Simulation summary

crystal & space group & functional & result \\
\hline
Cd3 Ga1 Ge1 In1 O8 & No. 8 & LDA & conventional cell volume 349.9 Å³; number of atoms in the cell 28; volume per atom 12.50 Å³ \\
Ga4 Se3 Te1 & No. 156 & PET-MAD-S 1.6+D3(BJ) (machine-learned potential) & conventional cell volume (8 atoms) 206.6 Å³ \\
Mo1 Pt4 & No. 87 & PET-OMat-S (machine-learned potential) & conventional cell volume 154.6 Å³; number of atoms in the cell 10 \\
Cd1 P2 Sr2 & No. 36 & HSE & conventional cell volume 541.2 Å³; number of atoms in the cell 20 \\
La1 Ni1 S3 Sc1 & No. 11 & r²SCAN & conventional cell volume 237.1 Å³; number of formula units Z 2 \\
As1 Bi3 Na4 Rb8 & No. 44 & GGA-PBEsol & conventional cell volume (32 atoms) 1299 Å³; volume per atom 40.58 Å³ \\
Ga4 Li1 Yb1 & No. 187 & r²SCAN & conventional cell volume (6 atoms) 109.9 Å³; volume per atom 18.32 Å³ \\
Cs3 I1 S1 & No. 129 & r²SCAN & conventional cell volume (10 atoms) 473.1 Å³ \\